First-principles data

crystal; symmetry; case; theory; remark; result
HZO (HfZrO4); Pc, no. 7; Y–Ti defect pair (Y_{Hf}–Ti_{Hf}), alloy with ordered site occupancy; HSE; -; "complex binding energy (> 0 is attractive) for Ti_{Hf}^0 + Y_{Hf}^0 → (Ti_{Hf}–Y_{Hf})^0 0.27 eV; complex binding energy (> 0 is attractive) for Ti_{Hf}^0 + Y_{Hf}^- → (Ti_{Hf}–Y_{Hf})^- 0.14 eV; complex binding energy (> 0 is attractive) for Ti_{Hf}^- + Y_{Hf}^- → (Ti_{Hf}–Y_{Hf})^2- -0.11 eV; complex binding energy (> 0 is attractive) for Ti_{Hf}^2- + Y_{Hf}^- → (Ti_{Hf}–Y_{Hf})^3- -0.29 eV"
baddeleyite-type hafnium oxide; -; H–Sc defect pair (H_{i}–Sc_{Hf}); r²SCAN; -; "complex binding energy (> 0 is attractive) for Sc_{Hf}^- + H_{i}^+ → (Sc_{Hf}–H_{i})^0 0.49 eV; complex binding energy (> 0 is attractive) for Sc_{Hf}^- + H_{i}^- → (Sc_{Hf}–H_{i})^2- -0.13 eV"
β-gallium oxide; -; Zn–Al defect pair (Zn_{Ga}–Al_{Ga}); PBE0; -; "complex binding energy (> 0 is attractive) for Al_{Ga}^0 + Zn_{Ga}^+ → (Al_{Ga}–Zn_{Ga})^+ 0.03 eV; complex binding energy (> 0 is attractive) for Al_{Ga}^0 + Zn_{Ga}^0 → (Al_{Ga}–Zn_{Ga})^0 0.00 eV; complex binding energy (> 0 is attractive) for Al_{Ga}^0 + Zn_{Ga}^- → (Al_{Ga}–Zn_{Ga})^- 0.03 eV"
diamond cubic silicon; Fd-3m, no. 227; C–B defect pair (C_{i}–B_{Si}); HSE; -; "complex binding energy (> 0 is attractive) for EF at the VBM 1.97 eV; complex binding energy (> 0 is attractive) for EF at midgap 1.58 eV; complex binding energy (> 0 is attractive) for EF at the CBM 0.89 eV; complex binding energy (> 0 is attractive) for neutral pair from neutral constituents 2.15 eV"
wurtzite gallium nitride; P63mc, no. 186; Sn–Sn defect pair (Sn_{Ga}–Sn_{Ga}); r²SCAN; -; complex binding energy (> 0 is attractive) for Sn_{Ga}^+ + Sn_{Ga}^+ → (Sn_{Ga}–Sn_{Ga})^2+ -0.50 eV
alpha-alumina; R-3c, no. 167; vacancy–Mg defect pair (v_{Al}–Mg_{Al}); HSE; "Mg_Al–v_Al can rearrange into a lower defect; v_Al can rearrange into a lower defect"; "complex binding energy (> 0 is attractive) for Mg_{Al}^- + v_{Al}^0 → (Mg_{Al}–v_{Al})^- 0.23 eV; complex binding energy (> 0 is attractive) for Mg_{Al}^- + v_{Al}^- → (Mg_{Al}–v_{Al})^2- -0.06 eV; complex binding energy (> 0 is attractive) for Mg_{Al}^- + v_{Al}^2- → (Mg_{Al}–v_{Al})^3- -0.29 eV"